We ran DFT-PBEsol on CaPbSe2 (space group P4/mmm) and found that its volume of the conventional unit cell is 108.1 Å³ and its number of atoms in the cell is 4.